Sc2O2Se (space group P-3m1, no. 164)
functional: DFT-r2SCAN
total magnetic moment: 0.00 μB/formula unit